Compound & Symmetry & Case & Theory & Remark & Result \\
\hline
lanthanum orthotantalate & C2/c, no. 15 & - & GW (G₀W₀@r2SCAN) & - & calculated band gap 6.25 eV \\
Ca2MgFeSi4O12 & C2 & - & r2SCAN+U & - & EFG V_zz (Mg) 0.44 ×10²¹ V/m²; asymmetry parameter of the electric field gradient at Mg 0.25; magnitude of the Mg quadrupole coupling constant 2.13 MHz; highest Mg NQR frequency 0.632 MHz; EFG V_zz (Fe) 20.0 ×10²¹ V/m²; asymmetry parameter of the electric field gradient at Fe 0.14 \\
AgTaWO6 & R3 & - & DFT-r2SCAN & signs depend on the cell's orientation & r33 (ionic) 37.1 pm/V; r51 (ionic) 33.1 pm/V; r13 (ionic) 18.8 pm/V; r22 (ionic) 18.9 pm/V; r11 (ionic) 11.5 pm/V; r41 (ionic) 6.14 pm/V \\
IrCo2 & Fd-3m, no. 227 & - & BEEF-vdW & - & bulk modulus K 231 GPa \\
Co5RhS8 & F-43m, no. 216 & - & DFT-r2SCAN & - & EFG V_zz (Rh) 0.00 ×10²¹ V/m² \\
SrCu2GaSi & Imm2, no. 44 & - & DFT-r2SCAN & - & C11 143 GPa; C12 24.9 GPa; C13 60.5 GPa; C22 158 GPa; C23 55.4 GPa; C33 128 GPa \\
V2WCo9 & R3m, no. 160 & - & DFT-r2SCAN & - & crystallographic density D_x 10.3 g cm⁻³ \\
MgFePd2 & P4/mmm, no. 123 & - & DFT-r2SCAN & - & ΔE_f -0.38 eV/atom \\
Ba2InSnO6 & Fm-3m & - & DFT-r2SCAN & - & volume scaling exponent of the magnetic moment 0.10; inverse volume compressibility 128 GPa \\
Ca2SSe & I-42d, no. 122 & - & PET-OMat-S (machine-learned potential) & - & ΔE_f -1.83 eV/atom \\
BaSn & Cmcm, no. 63 & valence-band holes & r2SCAN + spin-orbit coupling & The undoped crystal's own electrons and holes change the coefficient by 10 μV/K or more up to 10²⁰ per cm³ at 300 K, up to 10²⁰ at 600 K and up to 10²¹ at 900 K, and the second set's often at heavier doping and lower temperature too. Those values, of which some even have their sign reversed, hang on the overlap, and on giving electrons and holes the same relaxation time. r2SCAN can close a real gap. HSE06 gives these bands no gap & peak thermoelectric power factor per relaxation time at 300 K 0.64 ×10¹⁰ W/(m K² s); peak thermoelectric power factor per relaxation time at 600 K 0.83 ×10¹⁰ W/(m K² s); peak thermoelectric power factor per relaxation time at 900 K 0.44 ×10¹⁰ W/(m K² s) \\
Ce4TiO4Te4 & C2/m, no. 12 & - & DFT-r2SCAN & - & magnitude of the Ce spin magnetic moment with spin-orbit coupling 0.85 μ_B; magnitude of the Ti spin magnetic moment with spin-orbit coupling 0.25 μ_B; total spin moment (SOC included) 3.96 μB per formula unit \\
Sr2Li2CoO2S2 & I4/mmm, no. 139 & +1.5% axial strain in the [001] direction & DFT-HSE06 & - & calculated band gap 0.00 eV \\
AlC & C2/m & - & r2SCAN+rVV10 & - & crystallographic density D_x 2.87 g cm⁻³; energy above the convex hull of competing phases 252 meV/atom; cohesive energy E_c 5.67 eV/atom; D(E_F) 0.24 per eV per atom \\
Ba3Al2Ge4 & C2/m, no. 12 & - & DFT-r2SCAN & - & unscreened free-carrier plasma energy ħω_p 2.11 eV; lowest of the three principal unscreened plasma energies 1.49 eV; lowest plasmon excitation energy 11.55 eV; solar-weighted absorptance of an optically thick sample 58 %; visible transmittance T_vis at a film thickness of 10 nm 30 %; hyperbolic window width 0.00 eV \\
tantalum(IV) selenide & R-3m, no. 166 & under biaxial strain of -1.6% in the (0001) plane & DFT (LDA) & - & density of electronic states g(E) within roughly 0.2 eV on either side of the Fermi level 0.530 states/eV per atom; mean Fermi speed 5.141 10⁵ m/s \\
CdZnS2 & R3m, no. 160 & - & DFT-PBEsol & without LO-TO splitting & maximum zone-center phonon frequency (no LO-TO splitting) 334 1/cm \\
RbLaS2 & R-3m, no. 166 & - & r2SCAN+rVV10 & - & mean force-constant self-term for Rb 35 N/m; mean force-constant self-term for La 126 N/m; mean force-constant self-term for S 77 N/m \\
Fr2HgCl2F2 & I4/mmm, no. 139 & - & r2SCAN+rVV10 shifted to the HSE06 gap & - & direct absorption onset at α = 1 μm⁻¹ 4.73 eV; calculated absorption threshold measured from the band-gap energy 1.08 eV; direct absorption onset at α = 10 μm⁻¹ 4.94 eV; direct absorption coefficient at 589 nm 0.00 per μm; ideal PCE at 0.5 μm absorber thickness (direct transitions only) 0.0 % \\
Sc5TiC4 & C2/m, no. 12 & - & DFT-r2SCAN & - & C46 -3.6 GPa \\
Ba2AlS4 & P-1 & - & r2SCAN + spin-orbit coupling & - & SOC-induced valence-band spin splitting 0.00 meV; k-linear spin-splitting coefficient of the valence band 0.00 eV Å; magnitude of the conduction-band spin splitting 0.00 meV; spin-splitting coefficient α_CB 0.00 eV Å \\
Fe7Ir & P4/mmm, no. 123 & - & DFT-PBEsol & - & ρ(300 K) 15.0 μΩ-cm \\
CdZnTe2(100) [P-4m2] [zincblende (110)]/La2Zr2O7(110) [Fd-3m] junction & - & - & r2SCAN+rVV10 & - & work of separation per unit area 0.441 J/m2; minimum interfacial distance 1.93 Å; interface dipole potential step ΔV 1.19 eV \\
HfZr2TiTe8 & P2/m & - & optB88-vdW & - & density of electronic states g(E) within roughly 0.4 eV on either side of the Fermi level 0.405 states/eV per atom \\